DFT results

Task: estimate the r²SCAN result for Rh5Zn (Cmmm).
Answer: conventional cell volume (12 atoms) 164.4 Å³ and volume per atom 13.70 Å³

Q: What does PET-MAD-S 1.6 (machine-learned potential) give for Hf2TiN3 (P-3m1)?
A: The unit cell volume is 65.87 Å³ and the number of formula units Z is 1.

Task: estimate the r²SCAN result for GdZnSi (P-6m2).
Answer: conventional cell volume (3 atoms) 60.15 Å³ and volume per atom 20.05 Å³

Task: estimate the PET-OMAD-S (machine-learned potential) result for Sn3C5 (P-43m).
Answer: unit cell volume 102.0 Å³, number of atoms in the cell 8 and volume per atom 12.75 Å³

Q: What does MACE-MPA-0 (machine-learned potential) give for Ti2O3 (R3m)?
A: The volume of the unit cell (hexagonal axes, Z = 3) is 165.9 Å³ and the volume per atom is 11.06 Å³.

Task: estimate the r²SCAN result for FeOF (Pmn21).
Answer: unit cell volume 65.18 Å³ and number of atoms in the cell 6

Task: estimate the r²SCAN result for LiAs3O8 (C2/m).
Answer: cell volume V (Z = 2) 277.2 Å³

Task: estimate the r²SCAN+U result for CsMnGaF7 (C2).
Answer: unit-cell volume (80 atoms) 1193 Å³

Q: What does LDA give for tetragonal LaVO4 (I4_1/amd)?
A: The volume of the unit cell is 347.2 Å³ and the number of atoms in the cell is 24.

Q: What does HSE give for Ca3PClIBr (Pmmm)?
A: The unit cell volume is 209.7 Å³ and the number of formula units Z is 1.

Task: estimate the GGA-PBE result for Hf2VN3 (I4/mmm).
Answer: cell volume 132.0 Å³ and number of formula units Z 2

Task: estimate the optB88-vdW result for Pb3Bi(PO4)3 (Cc).
Answer: cell volume V (Z = 4) 1139 Å³ and volume per atom 14.99 Å³

Task: estimate the Tersoff (force field) result for Si3C (P-6m2).
Answer: volume of the conventional unit cell 118.9 Å³ and number of atoms in the cell 8

Q: What does PET-OMAD-S (machine-learned potential) give for B2 AgBr?
A: The unit-cell volume (Z = 1) is 42.68 Å³.

Q: What does GGA-PBEsol give for In2Ga2PSb3 (P3m1)?
A: The unit cell volume is 234.7 Å³ and the number of atoms in the cell is 8.

Task: estimate the PET-OMAD-S (machine-learned potential) result for Nb3W5 (I-4m2).
Answer: unit-cell volume 260.8 Å³ and number of atoms in the cell 16

Q: What does PET-OMat-S (machine-learned potential) give for ZrPdGa (Cm)?
A: The unit cell volume is 104.5 Å³ and the number of formula units Z is 2.

Q: What does GGA-PBEsol give for brannerite-type CuV2O6 (C2/m) (remark: not the ground state)?
A: The conventional cell volume is 192.0 Å³ and the number of atoms in the cell is 18.

Q: What does GGA-PBEsol give for Ag5Cu3 (P4/mmm)?
A: The unit cell volume is 117.4 Å³ and the number of formula units Z is 1.

Q: What does PET-OMAD-S (machine-learned potential) give for GeSi3 (P2/m)?
A: The conventional cell volume is 164.9 Å³ and the number of formula units Z is 2.

Task: estimate the HSE result for In3Al3P5Bi (Cm).
Answer: volume of the conventional unit cell (Z = 2) 591.8 Å³

Q: What does GGA-PBE give for delta′-Ti2N (I4_1/amd)?
A: The unit cell volume is 152.9 Å³ and the number of atoms in the cell is 12.

Task: estimate the GGA-PBEsol result for HfSb2 (P4/nmm).
Answer: unit-cell volume 141.2 Å³ and number of atoms in the cell 6

Q: What does SevenNet-0 (machine-learned potential) give for Ca2GeO4 (Fddd)?
A: The unit cell volume is 807.8 Å³ and the number of atoms in the cell is 56.

Q: What does r²SCAN give for DyCuSb2 (P4/nmm)?
A: The unit-cell volume is 184.4 Å³ and the number of atoms in the cell is 8.

Task: estimate the optPBE-vdW result for TaHf2C2 (R-3m).
Answer: cell volume V (hexagonal axes) 214.1 Å³ and number of atoms in the cell 15

Q: What does BEEF-vdW give for CsB3O5 (P2_12_12_1)?
A: The unit-cell volume is 523.4 Å³, the number of formula units Z is 4 and the volume per atom is 14.54 Å³.

Q: What does r²SCAN give for Pb2MgTeO6 (R3)?
A: The unit cell volume (hexagonal axes, Z = 3) is 384.9 Å³.

Q: What does r²SCAN+rVV10 give for K2CaZrSe4 (P2/c)?
A: The unit-cell volume is 441.8 Å³, the number of formula units Z is 2 and the volume per atom is 27.61 Å³.

Q: What does HSE give for GaVO4 (P2/c)?
A: The unit cell volume (Z = 2) is 115.3 Å³.

Q: What does PET-OMat-S (machine-learned potential) give for B2NAs (P3m1)?
A: The volume of the conventional unit cell (Z = 1) is 39.62 Å³.

Q: What does HSE give for BaGa2Ge2O8 (P2_1/c)?
A: The unit cell volume (Z = 4) is 826.8 Å³ and the volume per atom is 15.90 Å³.